Crystal; Symmetry; System; Functional; Result
rhombohedral K₄ZnAsP; R3m, #160; -; r²SCAN; "lattice constant a 5.683 Å; lattice constant c 26.48 Å; density 2.204 g/cm³; mean distance to the nearest neighbour 2.862 Å"
monoclinic Bi₂O₃; P2₁/c, #14; self-trapped electron polaron; r²SCAN; "trapping energy 0.28 eV; level below conduction band 1.56 eV; distortion energy 1.28 eV"
film of InP (110) on AlSb (110); -; -; r2SCAN+rVV10 with dielectric-dependent hybrid r2SCAN band edges; valence offset (film less substrate) -0.70 eV
UNp2F11; Ibam; -; r2SCAN+U; "nearest neighbours (Np–F) 2.21 Å; nearest neighbours (U–F) 2.29 Å"